r2SCAN+U gives Cu3O11Ta3Ti (C2/c) a magnetic moment of 0.00 μB per formula unit.
DFT-PBEsol predicts that Gd2CCl (R-3m) has a magnetic moment per formula unit of 14.19 μB.
DFT-r2SCAN predicts that L12 Ir3Ta (Pm-3m) has a total magnetic moment of 0.00 μB/formula unit.
DFT-r2SCAN gives FN2Sr2 (C2/c) a total spin moment of 0.00 μB per formula unit.
r2SCAN+U gives ClNiO3Sr2 (P4/nmm) (remark: the magnetic order is undecided) a net moment per formula unit of 1.00 μB.
DFT-r2SCAN predicts that Cs3H2Sb (Pnma) has a total magnetic moment per formula unit of 0.00 Bohr magnetons.
DFT-PBE gives BTa (Pnma) a total spin moment per formula unit of 0.00 μB.
DFT-HSE06 predicts that BaKSb (P-62m) has a net magnetic moment of 0.00 μB/formula unit.
HSE06+D3 predicts that rhombohedral CsF3Pb has a net magnetic moment of 0.00 μB per formula unit.
DFT-r2SCAN gives ILiO4 (P21212) a net moment of 0.00 μB/formula unit.
DFT-r2SCAN gives Cs2Ni2O3 (I4/mmm) a net magnetic moment of 0.00 μB per formula unit.
DFT-r2SCAN gives Ag2NiS4Sn (I-4) a total magnetic moment per formula unit of 0.00 μB.